DFT results

- substitutional S on the As site at the Al0.5Ga0.5As/GaAs(001) interface, 1.56×10¹⁴ per cm²: HSE interface segregation energy with respect to a bulk-like site in GaAs -0.16 eV, interface segregation energy with respect to a bulk-like site in Al0.5Ga0.5As 0.01 eV, energy change on moving the impurity from the interior of GaAs to the interior of Al0.5Ga0.5As -0.17 eV